formula & symmetry & theory & remark & result \\
\hline
LuGa2 & Imma & r2SCAN & - & unit cell volume 227.4 Å³; number of formula units Z 4; volume per atom 18.95 Å³ \\
BaSr2Zn3O6 & C2 & rigid-ion Morse (force field) & - & unit cell volume 381.2 Å³; number of atoms in the cell 24 \\
Y4Rh2N & P4/mmm & r2SCAN & - & unit cell volume (Z = 1) 140.2 Å³; volume per atom 20.03 Å³ \\
Na2ZrSe3 & C2/m & r2SCAN & - & unit cell volume (24 atoms) 575.1 Å³ \\
Ta2NbWO8 & Pmmm & CHGNet 0.3.0 (machine-learned potential) & doubtful: it relaxed to a cell whose proportions differ from the given one's by over 8% & unit cell volume (12 atoms) 148.4 Å³ \\
Cs4TlBi3 & Pmm2 & PET-MAD-S 1.6 (machine-learned potential) & - & unit cell volume 412.7 Å³; number of atoms in the cell 8; volume per atom 51.59 Å³ \\
Be2GeSiAsP3 & P1 & PBEsol & - & unit cell volume 140.2 Å³; number of atoms in the cell 8 \\
TiS3 (titanium trisulphide) & P2_1/m & GFN1-xTB (tight binding) & doubtful & unit cell volume (Z = 2) 129.7 Å³; volume per atom 16.21 Å³ \\
NiNpSn2O8 & Cmmm & r²SCAN+U & - & unit cell volume (24 atoms) 297.8 Å³; volume per atom 12.41 Å³ \\
NbMo15 & Pm-3m & PBEsol & - & unit cell volume 246.7 Å³; number of atoms in the cell 16 \\
Ru3SnC & Pm-3m & PET-OMat-S (machine-learned potential) & - & unit cell volume (Z = 1) 68.43 Å³ \\
TiSiC2 & P3m1 & PET-OMat-S (machine-learned potential) & - & unit cell volume 95.02 Å³; number of formula units Z 2; volume per atom 11.88 Å³ \\